Calculated properties

r²SCAN+rVV10 shifted to the HSE06 gap run on Ta2VSe2S4 [Cm] finished: calculated absorption onset energy minus bandgap = 0.01 eV, E_onset (direct absorption, α = 10/μm) = 1.06 eV, α at 589 nm (direct transitions only) = 15 per μm, ideal solar cell efficiency η (thickness L = 0.5 μm, direct absorption) = 31.3 %
r²SCAN+U shifted to the HSE06 gap run on monoclinic Ba3U2O7 [No. 5] finished: calculated absorption onset energy minus bandgap = 0.42 eV, E_onset (direct absorption, α = 10/μm) = 5.65 eV, α at 589 nm (direct transitions only) = 1.8 per μm, ideal solar cell efficiency η (thickness L = 0.5 μm, direct absorption) = 18.5 %
r²SCAN shifted to the HSE06 gap + SOC run on monoclinic Ba4PdBi2Sb2 [No. 12] finished: calculated absorption onset energy minus bandgap = 0.40 eV, E_onset (direct absorption, α = 10/μm) = 1.11 eV, α at 589 nm (direct transitions only) = 33 per μm, ideal solar cell efficiency η (thickness L = 0.5 μm, direct absorption) = 5.0 %
r²SCAN+U shifted to the HSE06 gap run on tetragonal LiCo2F6 [No. 102] finished: calculated absorption onset energy minus bandgap = 0.08 eV, E_onset (direct absorption, α = 10/μm) = 3.00 eV, α at 589 nm (direct transitions only) = 0.62 per μm, ideal solar cell efficiency η (thickness L = 0.5 μm, direct absorption) = 11.0 %
r²SCAN shifted to the HSE06 gap run on HgGa2SeS3 [P1] finished: calculated absorption onset energy minus bandgap = 0.08 eV, E_onset (direct absorption, α = 10/μm) = 3.35 eV, α at 589 nm (direct transitions only) = 0.00 per μm, ideal solar cell efficiency η (thickness L = 0.5 μm, direct absorption) = 13.0 %
r²SCAN+U shifted to the HSE06 gap run on CaBiFeO5 [P21/c] finished: calculated absorption onset energy minus bandgap = 0.46 eV, E_onset (direct absorption, α = 10/μm) = 3.51 eV, α at 589 nm (direct transitions only) = 0.00 per μm, ideal solar cell efficiency η (thickness L = 0.5 μm, direct absorption) = 9.1 %
r²SCAN+rVV10 shifted to the HSE06 gap run on rhombohedral Rb5CuSb2 [No. 166] finished: calculated absorption onset energy minus bandgap = 0.71 eV, E_onset (direct absorption, α = 10/μm) = 2.33 eV, α at 589 nm (direct transitions only) = 1.1 per μm, ideal solar cell efficiency η (thickness L = 0.5 μm, direct absorption) = 15.5 %
r²SCAN+rVV10 shifted to the HSE06 gap run on monoclinic CuSe2Br [No. 14] finished: calculated absorption onset energy minus bandgap = 0.11 eV, E_onset (direct absorption, α = 10/μm) = 2.04 eV, α at 589 nm (direct transitions only) = 14 per μm, ideal solar cell efficiency η (thickness L = 0.5 μm, direct absorption) = 26.0 %